First-principles data

SrMn2AsP (space group I4mm) | r2SCAN | electron eff. mass (ab plane) 1.1 m_0 | effective mass of electrons along the crystallographic c axis 0.57 m_0
Ta5CoSi2 (space group P-4m2) | MS0 | density of states within about 0.2 eV of the Fermi energy 0.600 states/eV per atom
Nb2Cr4Zn3C3 (space group C2/c) | r2SCAN | avg. Bader vol. (Nb) 14.2 Å3 | avg. Bader vol. (Cr) 9.8 Å3 | avg. Bader vol. (Zn) 15.2 Å3 | avg. Bader vol. (C) 9.9 Å3
SrWON2 (space group P1), electrons in the conduction band | r²SCAN + SOC (remark: The undoped crystal's own electrons and holes change the coefficient by 10 μV/K or more up to 10¹⁹ per cm³ at 900 K, and the second set's often at heavier doping and lower temperature too. Those values hang on the gap, and on giving electrons and holes the same relaxation time. r2SCAN usually makes a gap too narrow. HSE06 gives these bands a gap of 1.41 eV) | S at carrier concentration 1e+18 cm⁻³ and T = 900 K -294 μV/K | S at carrier concentration 1e+19 cm⁻³ and T = 900 K -451 μV/K | S at carrier concentration 1e+20 cm⁻³ and T = 900 K -272 μV/K | S at carrier concentration 1e+21 cm⁻³ and T = 900 K -85 μV/K
CaNiGe3 (space group I4mm) | r2SCAN | average Bader charge of Ca 1.41 e | average Bader charge of Ni -0.47 e | average Bader charge of Ge -0.31 e
Ba3Lu2OsO9 (space group P-3m1) | r2SCAN | bandwidth of the spin-wave dispersion 68 meV
Zn2Fe7O12 (space group I4_1/amd) | r²SCAN+U | magnetisation μ0M 1.33 T
Ni4Cu3Al (space group Pmm2) | PBEsol | density of states within about 0.4 eV of the Fermi energy 0.808 states/eV per atom
BaPdCuGe2 (space group I-4m2) | r2SCAN | Vzz at the Ge nucleus 9.72 ×10²¹ V/m² | germanium electric field gradient (EFG) asymmetry parameter 0.04 | Ge quadrupolar coupling constant CQ (absolute value) 46.0 MHz | max. NQR freq. (Ge) 7.67 MHz
MgZn2O3 (space group Imm2) | r2SCAN (remark: without LO-TO splitting) | highest phonon wavenumber at q = 0 (without LO–TO splitting) 545 cm-1
Mg6CoMnO8 (space group P4/mmm), 600 K | r²SCAN+U | phonon frequency at which cumulative κ_lat reaches 50% of the total 96 cm-1 | phonon frequency at which cumulative κ_lat reaches 90% of the total 311 cm-1
Cs8Sb2Te (space group Immm) | r²SCAN+rVV10 | avg. Bader vol. (Cs) 41.7 Å3 | avg. Bader vol. (Sb) 67.8 Å3 | avg. Bader vol. (Te) 65.0 Å3
KLuP2O7 (space group P2_1/c), 300 K | r2SCAN | median velocity of the phonons responsible for heat conduction 1.9 km s⁻¹
ZrNi4Ga (space group F-43m), neutral Ga vacancy defect, 24-atom simulation cell | r2SCAN | average displacement of first-nearest-neighbor atoms away from the defect site -0.015 angstrom | largest displacement of a host atom 0.152 angstrom
AgUBr5 (space group C2/c) | r²SCAN+rVV10 | μ_U 1.96 μB
P63/mmc Ti3Al(10-10) on P63mc MgTe(10-10) | r²SCAN+rVV10 with HSE06 band edges (remark: this method failed a lab check: a barrier's change between two metals on one substrate) | n-type Schottky barrier height 1.41 eV | p-type Schottky barrier height 1.70 eV
Pnma Bi2S3(100) on Immm RbO(011) | r²SCAN+rVV10 | ideal work of separation (W_sep) 0.31 J/m2 | closest atomic contact across the interface 3.23 angstrom | interface dipole Δ 2.39 eV
NaIr2 (space group Fd-3m) | HISS | computed energy gap 0.00 eV
LiPaSb2S6 (space group R3) | r²SCAN+rVV10 shifted to the HSE06 gap | computed absorption threshold measured from the band-gap energy 0.05 eV | threshold energy for direct absorption of 10 per micrometer 2.62 eV | direct-transition absorption coefficient α(589 nm) 0.00 per μm | photovoltaic efficiency limit of a 0.5 μm film from direct optical transitions 14.9 %
NbMnNi2 (space group P4/mmm) | r2SCAN | bulk modulus B 178 GPa
Mg2CdO3 (space group P-3m1) | AFQMC on cohesion (with the RPA's size correction) | atomisation energy per atom calculated with AFQMC 4.45 eV atom⁻¹ | ratio of the correlation contribution to the total cohesive energy 36 %
Bi2MgO5 (space group Cmcm) | r2SCAN (remark: has imaginary modes) | phonon ω_min (imaginary modes negative) -510 cm-1
Cd0.375Zn0.625Se–MgTe0.0625S0.9375 heterointerface (substrate: Cd0.375Zn0.625Se(001)) | HSE06 + SOC | conduction-band offset (MgTe0.0625S0.9375 minus Cd0.375Zn0.625Se) 0.935 eV | valence-band offset (Cd0.375Zn0.625Se minus MgTe0.0625S0.9375) 0.773 eV | computed bandgap of Cd0.375Zn0.625Se 1.85 eV | computed bandgap of MgTe0.0625S0.9375 3.56 eV
Na2CeCuCl8 (space group P-1) | r²SCAN+rVV10 | mean atomic volume 25.2 A^3/atom